{"formula": "a-(Al0.85La0.15)2O3", "xc": "r2SCAN+rVV10", "remark": "a learned potential made the glass", "κ_min (Cahill-Pohl, 300 K) [W/m·K]": 1.2, "Cahill-Pohl minimum thermal conductivity at high temperature [W/m·K]": 1.5, "speed of sound (longitudinal) [km/s]": 6.76, "transverse sound velocity [km/s]": 3.59}
{"formula": "Y0.967Ni0.033N", "sg": "Fm-3m", "case": "random alloy", "xc": "r²SCAN", "volume [Å^3/atom]": 14.5}
{"formula": "Sr3P4(010)/BaSe3(101) stack", "xc": "r2SCAN+rVV10", "interface separation energy [J m⁻²]": 0.85, "shortest distance across the interface [Å]": 2.34, "potential step due to the interface dipole [eV]": -0.45}
{"formula": "Ba1 Cs2 O6 Se2", "sg": "R-3m, rhombohedral", "xc": "r²SCAN", "volume [Å^3/atom]": 21.8}
{"formula": "F6 Mo1 V1(10-10) surface", "sg": "R-3, rhombohedral", "case": "4.5 Å film", "xc": "r²SCAN", "calculated VBM–CBM gap [eV]": 0.27}
{"formula": "AgBiZnO4", "sg": "Imma", "case": "holes", "xc": "r2SCAN + SOC", "remark": "The undoped crystal's own electrons and holes change the coefficient by 10 μV/K or more up to 10²¹ per cm³ at 300 K, up to 10²¹ at 600 K and up to 10²¹ at 900 K, and the second set's often at heavier doping and lower temperature too. Those values, of which some even have their sign reversed, hang on the overlap, and on giving electrons and holes the same relaxation time. r2SCAN can close a real gap. HSE06 gives these bands a gap of 0.37 eV; The holes are so heavy that they may hop rather than move in bands, which the calculation assumes", "peak τ-scaled power factor σS²/τ at 300 K [×10¹⁰ W/(m K² s)]": 4.9, "peak τ-scaled power factor σS²/τ at 600 K [×10¹⁰ W/(m K² s)]": 0.19}
{"formula": "amorphous silicon-selenium (16 at.% Si and 84 at.% Se)", "xc": "r²SCAN", "remark": "a learned potential made the glass", "εs": 6.597}
{"formula": "Al1 Na1 Se4 Si1", "sg": "I-4, tetragonal", "xc": "r²SCAN", "calculated lowest direct bandgap [eV]": 3.261}
{"formula": "Br12 Pb3 Rb4 Sn1", "sg": "I4/m, tetragonal", "xc": "r²SCAN", "me* [mₑ]": 0.23}
{"formula": "C1 Co2 Ge1 La2 Sn1", "sg": "Cm, monoclinic", "xc": "r²SCAN", "ε1 at 633 nm": 3.0, "imaginary part of the dielectric constant at a wavelength of 633 nm": 17}
{"formula": "Hg2 Te3 Zn1", "sg": "Cc, monoclinic", "case": "Zn vacancy, in the growth that favours it most", "xc": "r2SCAN+rVV10 with HSE06 band edges", "defect formation enthalpy with the Fermi energy at midgap [eV]": 0.73}
{"formula": "TiNbGaAl", "sg": "Pmmm", "case": "-2% biaxial strain in the (100) plane", "xc": "HSE06", "volume [Å^3/atom]": 15.7}
{"formula": "Ge1 O1 Se1", "sg": "P21/c, monoclinic", "case": "electron carriers", "xc": "r2SCAN + SOC", "Seebeck coefficient α for a doping density of 1e+18/cm³ at 300 K [μV/K]": -409, "Seebeck coefficient α for a doping density of 1e+19/cm³ at 300 K [μV/K]": -223, "Seebeck coefficient α for a doping density of 1e+20/cm³ at 300 K [μV/K]": -89, "Seebeck coefficient α for a doping density of 1e+21/cm³ at 300 K [μV/K]": -22}
{"formula": "Ba4RhIr2O10", "sg": "Cmc21", "xc": "r²SCAN", "modulus of rigidity [GPa]": 47.5, "Young's modulus [GPa]": 124, "Poisson's ratio": 0.30, "calculated density [g/cm3]": 7.85, "bulk modulus of elasticity [GPa]": 105, "AU": 0.11}
{"formula": "Ni1 Rh1 Sc1 Si2", "sg": "I-4m2, tetragonal", "xc": "PBEsol", "minimum optical phonon frequency ω_min at the Γ point (imaginary modes negative) [cm^-1]": 165.8}
{"formula": "NiSnO3 (nickel(II) stannate)", "sg": "R3c, rhombohedral", "xc": "r2SCAN+U", "me* [mₑ]": 0.30}